Simulation summary

antiperovskite InNSc₃ by r2SCAN -> lowest optical-branch frequency at the BZ center (negative for an imaginary mode) 153.6 cm^-1
Pd5Pt6Ag (Immm) by r2SCAN -> stiffness matrix element C11 269 GPa, stiffness matrix element C12 182 GPa, stiffness matrix element C13 210 GPa, stiffness matrix element C22 260 GPa, stiffness matrix element C23 177 GPa, stiffness matrix element C33 257 GPa